First-principles data

compound & symmetry & system & functional & remark & result \\
\hline
La$_{2}$Ba$_{2}$O$_{2}$S$_{3}$ & C2/m & - & DFT (LDA) & - & electron effective mass m* 0.70 m_e \\
WGaP & C2 & - & DFT-r2SCAN & - & average volume per atom 14.4 Å³ per atom \\
BaRhHf7O16 & R3 & - & r2SCAN0 & - & magnetic moment 0.12 μ_B/atom \\
Sn$_{2}$Y$_{2}$Sr$_{2}$S & I4/mmm & - & DFT-r2SCAN & - & g(E$_{F}$) 0.18 per eV per atom \\
SnPd$_{3}$Te & Pmc2$_{1}$ & - & DFT-r2SCAN & - & unscreened Drude plasma frequency ħω_p 3.49 eV; lowest unscreened intraband plasma energy over electric-field directions 2.96 eV; lowest bulk plasmon energy 13.86 eV; plasmonic quality factor −ε$_{1}$/ε$_{2}$ at 633 nm 0.44; percentage of solar radiation absorbed by an opaque slab 40 %; VLT (10 nm film) 30 % \\
ordered Ba$_{0.5}$Ca$_{0.5}$RhN & P$\bar{4}$m2 & - & DFT-r2SCAN & - & average Bader volume of Ba 24.8 Å³; average Bader volume of Ca 12.4 Å³; average Bader volume of Rh 23.6 Å³; average Bader volume of N 12.8 Å³ \\
C$_{6}$Al$_{2}$Cl$_{10}$N$_{2}$S$_{4}$ & P$\bar{1}$ & +2% strain along [001], no Poisson relaxation & r2SCAN+D3(BJ) & doubtful & electron effective mass m* 2.33 m_e \\
Cs2MnTe2 & Ibam & - & r2SCAN+rVV10 & - & Cs phonon band center 54 cm^-1; Mn phonon band center 151 cm^-1; Te phonon band center 83 cm^-1 \\
CdTmTlCl$_{6}$ & P$\bar{3}$1c & - & r2SCAN+rVV10 & - & electric field gradient (EFG) V$_{zz}$ at thallium nuclei -1.23 ×10²¹ V/m²; η of the EFG at Tl 0.00; electric field gradient (EFG) V$_{zz}$ at cadmium nuclei 0.014 ×10²¹ V/m²; η of the EFG at Cd 0.00; electric field gradient (EFG) V$_{zz}$ at chlorine nuclei -5.53 ×10²¹ V/m²; η of the EFG at Cl 0.58 \\
o-HfO$_{2}$ & Pca2$_{1}$ & Ta–H complex (Ta$_\text{Hf}$–H$_\text{i}$) & PBE0 & some electrons of Ta_Hf–H_i(-6) may be the host's own; Ta_Hf–H_i(-6) may not be converged; some electrons of Ta_Hf(-5) may be the host's own; Ta_Hf(-5) may not be converged & binding energy (energy released on pairing) for (Ta$_\text{Hf}$-H$_\text{i}$) (q = -6) formed from Ta$_\text{Hf}$ (q = -5) + H$_\text{i}$ (q = -1) 0.10 eV \\
AlMnV$_{2}$ & P4$_{2}$/mmc & - & DFT (LDA) & - & density of electronic states g(E) within roughly 0.4 eV on either side of the Fermi level 0.853 states/eV per atom \\
RhZnF$_{6}$ & R$\bar{3}$ & (0001)-plane biaxial strain: +0.8% & DFT-r2SCAN & - & average volume per atom 12.3 Å³ per atom \\
MgCr$_{0.5}$Mo$_{0.5}$O$_{4}$ & C2/m & randomly mixed alloy & DFT-r2SCAN & - & E$_{mix}$ 4.2 meV atom⁻¹; alloy interaction parameter 0.101 eV per shared site; mass per unit volume 3.49 g/cm3; departure of the cell volume from Vegard's law (positive if larger) 0.1 % \\
Cu$_{2}$Cd$_{3}$Ca$_{2}$ & C2/m & (001)-plane biaxial strain: -0.8% & PET-OMat-S (machine-learned potential) & - & average volume per atom 22.0 Å³ per atom \\
ZrMg$_{2}$N$_{2}$ & P$\bar{3}$m1 & - & PET-OMAD-S (machine-learned potential) & - & minimum optical phonon frequency ω$_{min}$ at the Γ point (imaginary modes negative) 171.4 cm^-1 \\
BiCaSrSbO$_{6}$ & P222 & - & r2SCAN shifted to the HSE06 gap & - & photon energy at which the direct absorption coefficient reaches 1 μm⁻¹ 3.87 eV; theoretical onset–gap separation (E$_{onset}$ − E$_{gap}$) 0.67 eV; photon energy at which the direct absorption coefficient reaches 10 μm⁻¹ 4.11 eV; α$_{dir}$(589 nm) 0.00 per μm; photovoltaic efficiency limit of a 0.5 μm film from direct optical transitions 0.1 % \\